Simulation summary

With r2SCAN+D3(BJ), we obtain for SbS2 in P21 a ⟨d_NN⟩ (Sb site, 3-fold coordination) of 2.535 Å.